Within PET-OMat-S (machine-learned potential), AgSc2S4 in I4/mmm is found to have a volume of the conventional unit cell (Z = 2) of 305.5 Å³. Within LDA+SOC, NaInCl4 in P3m1 is found to have a volume of the conventional unit cell of 135.2 Å³ and a number of formula units Z of 1. Within HSEsol, monoclinic Cs2SiSe3 in C2/m is found to have a volume of the conventional unit cell (Z = 4) of 873.6 Å³. Within PBEsol+U, scheelite-type ScVO4 in I41/a is found to have a volume of the conventional unit cell (Z = 4) of 249.7 Å³. Within r²SCAN, orthorhombic Na2Bi in Immm is found to have a volume of the conventional unit cell (Z = 2) of 167.9 Å³ and a volume per atom of 27.98 Å³. cubic MoAu3Te4 in P-43m was studied in mBEEF, where its volume of the conventional unit cell (Z = 1) equals 245.4 Å³. tetragonal CoNiAu2Sn8 in I4/mmm was studied in vdW-DF3-opt1, where its volume of the conventional unit cell equals 536.9 Å³, its number of atoms in the cell equals 24 and its volume per atom equals 22.37 Å³. Within r2SCAN+D4, cubic La4O in Pm-3m is found to have a volume of the conventional unit cell of 139.0 Å³, a number of atoms in the cell of 5 and a volume per atom of 27.80 Å³. Within GGA-PBEsol, tetragonal TaRhCu2 in I4/mmm is found to have a volume of the conventional unit cell of 107.5 Å³ and a number of atoms in the cell of 8. Within r²SCAN, orthorhombic Zn2Hg2SSeTe2 in Pmm2 is found to have a volume of the conventional unit cell (8 atoms) of 223.5 Å³. tetragonal Pb3ZrTi2O9 in P4/mmm was studied in GGA-PBEsol, where its volume of the conventional unit cell (15 atoms) equals 192.0 Å³. monoclinic Ta2NiPdAl2 in C2/m was studied in r²SCAN, where its volume of the conventional unit cell (12 atoms) equals 175.6 Å³. Within rMS-RPBEl, Mg2C3 in Pnnm is found to have a volume of the conventional unit cell of 129.4 Å³ and a number of formula units Z of 2. trigonal InBP2 in P3m1 was studied in r²SCAN, where its volume of the conventional unit cell equals 72.69 Å³, its number of formula units Z equals 1 and its volume per atom equals 18.17 Å³. Within GGA-PBEsol, IrGeTe4 in P-1 is found to have a volume of the conventional unit cell (Z = 1) of 151.4 Å³. Within LDA, cubic MgScPtCu in F-43m is found to have a volume of the conventional unit cell of 249.6 Å³ and a number of formula units Z of 4. rhombohedral Nb2Be17 in R-3m was studied in r²SCAN, where its volume of the conventional unit cell (hexagonal axes, Z = 3) equals 504.4 Å³. Within r²SCAN, cubic YIr2In in Fm-3m is found to have a volume of the conventional unit cell (Z = 4) of 290.7 Å³ and a volume per atom of 18.17 Å³. Within r²SCAN, orthorhombic Tl2BiSbO8 in Immm is found to have a volume of the conventional unit cell (24 atoms) of 330.7 Å³. orthorhombic FeCrO(PO4) in Pnma was studied in r2SCAN+U, where its volume of the conventional unit cell equals 348.8 Å³ and its number of atoms in the cell equals 32. orthorhombic K5ThF9 in Cmc21 was studied in r²SCAN, where its volume of the conventional unit cell equals 1058 Å³ and its number of formula units Z equals 4. triclinic Rb2SnTe2Se in P-1 was studied in r2SCAN+rVV10, where its volume of the conventional unit cell equals 488.9 Å³ and its number of atoms in the cell equals 12. Within PET-OMAD-S (machine-learned potential), W5TaAl2 in P-4m2 is found to have a volume of the conventional unit cell of 123.9 Å³ and a number of formula units Z of 1. Within r²SCAN, RbK3S2 in P-4m2 is found to have a volume of the conventional unit cell of 211.5 Å³ and a number of formula units Z of 1. cubic YbAg5 in F-43m was studied in r²SCAN, where its volume of the conventional unit cell (Z = 4) equals 471.8 Å³. cubic cadmium(II) telluride was studied in r²SCAN, where its volume of the conventional unit cell (Z = 4) equals 282.0 Å³. Within GGA-PBEsol, tetragonal Fe5Co2Pd in I-4m2 is found to have a volume of the conventional unit cell (Z = 2) of 187.2 Å³. hexagonal GST147 was studied in LDA, where its volume of the conventional unit cell (12 atoms) equals 353.5 Å³ and its volume per atom equals 29.45 Å³. Within r²SCAN, orthorhombic Ti4BeGe5Sb2 in Amm2 is found to have a volume of the conventional unit cell (24 atoms) of 405.4 Å³. Ta2MoWCo8 in P-4m2 was studied in r²SCAN, where its volume of the conventional unit cell (12 atoms) equals 144.4 Å³. Within GGA-PBEsol, trigonal Pd9InSb2 in P-3m1 is found to have a volume of the conventional unit cell (12 atoms) of 188.8 Å³. Within GGA-PBEsol, monoclinic CdHg2In3Sb3S3 in Cm is found to have a volume of the conventional unit cell of 721.7 Å³ and a number of formula units Z of 2.